Computed values

DFT-r2SCAN run on YIr2Ge2 (space group P4/nmm, No. 129) finished: ħω_p (intraband, unscreened) = 3.95 eV, minimum unscreened ħω_p over polarizations = 2.21 eV, ħω of the lowest plasmon = 19.12 eV, −Re(ε)/Im(ε) at a wavelength of 633 nm = 0.07, solar absorptance of an opaque sample = 45 %, visible light transmission (VLT) through a 10 nm film = 29 %
DFT-r2SCAN run on Ca3AlN3 (space group Cmcm, No. 63) finished: electron occupation of the 3p subshell per aluminum atom = 1.2, aluminum 3p band centre (filled states only, valence band top at zero) = -2.49 eV, electron occupation of the 2p subshell per nitrogen atom = 4.7, nitrogen 2p band centre (filled states only, valence band top at zero) = -1.63 eV
BEEF-vdW run on Sc5AlTe4 (space group I4/m, No. 87), P = 0.5 GPa finished: electronic density of states near the Fermi level (within about 0.2 eV) = 0.546 states/eV per atom
DFT-HSE06 run on TlPuS2 (space group P63/mmc) finished: computed energy gap = 1.69 eV